Simulation summary

Crystal; Symmetry; Theory; Mean Ba Bader volume [Å^3]; Mean Al Bader volume [Å^3]; Mean O Bader volume [Å^3]
BaAl2O4; #62; DFT-r2SCAN; 19.8; 3.6; 13.8